formula, space group, system, method, result
HfRhIrSn, F-43m, -, r2SCAN, volume-normalised absorption cross-section of a small spherical particle in water over 400–700 nm 8.7 μm²/μm³; volume-normalised absorption cross-section of a small spherical particle in water over 700–1350 nm 8.7 μm²/μm³
NiMn0.5Cu0.5F6, R-3, disordered solid solution, r2SCAN+U, cell volume per atom 11.4 Å^3/atom